{"compound": "AgTiO3", "space_group": "P-1", "method": "DFT (r2SCAN)", "ratio of bulk to shear moduli (K/G)": 2.56, "longitudinal sound velocity [km/s]": 5.62, "transverse sound velocity [km/s]": 2.85, "Debye velocity [km/s]": 3.19, "Debye temperature θD [K]": 410, "minimum lattice contribution to the thermal conductivity [W/m·K]": 1.2}
{"compound": "LaBi3S6", "space_group": "P21/m", "method": "HSE06 + SOC", "ni(900 K) [cm^-3]": 6.1e+16}
{"compound": "AuSbSe3", "space_group": "C2/m", "system": "121Sb Mössbauer effect", "method": "r2SCAN+rVV10", "antimony isomer shift referenced to InSb [mm/s]": -4.44, "electric quadrupole interaction parameter eQV_zz for antimony [mm/s]": 5.59, "main component Vzz of the EFG tensor at Sb [×10²¹ V/m²]": -12.7, "(Vxx − Vyy)/Vzz at the Sb site": 0.59}
{"compound": "Fm-3m Co(110) on Fddd SrN6(011)", "method": "r2SCAN+rVV10 with HSE06 band edges", "remark": "this method failed a lab check: a barrier's change between two metals on one substrate", "Ec − EF at the interface [eV]": 2.62, "EF − Ev at the interface [eV]": 2.29}